| formula | space group | system | method | CBM effective mass [m0] | expt. |
|---|---|---|---|---|---|
| C16H18S2 | P-1 | - | r2SCAN+rVV10 | 1.90 | - |
| C10H12O8 | P-1 | - | r2SCAN+rVV10 | 8.10 | - |
| Ga2AlP3 | Cm | +2% biaxial strain in the (010) plane, other dimensions held | WC | 0.28 | - |
| In2O3 | C2/m | at 15 GPa | MS2 | 0.16 | In2O3 (Ia-3) at ambient pressure: electron mass = 0.3 m_e (density-of-states) |
| C6H12N2O5S | P-1 | - | r2SCAN+rVV10 | 2.90 | - |
| Rb2TlTaS4 | I-4 | - | r2SCAN+rVV10 | 1.20 | - |
| SrUVO6 | P312 | - | r2SCAN+U | 4.60 | - |
| LaBiS3 | P2_1/m | - | r2SCAN+rVV10 | 1.10 | - |